Simulation summary

## SnWS2Se2 (C2/m)
r2SCAN results
remark: doubtful: it includes the strain energy of another functional's geometry
formation energy from the elements: -0.40 eV/atom

## C2H7O8P2Yb (P-1)
r²SCAN+rVV10 results
second-order elastic constant C44: 16.5 GPa
second-order elastic constant C55: 20.7 GPa
second-order elastic constant C66: 18.8 GPa
second-order elastic constant C14: 7.0 GPa
second-order elastic constant C15: -4.6 GPa
second-order elastic constant C16: -3.7 GPa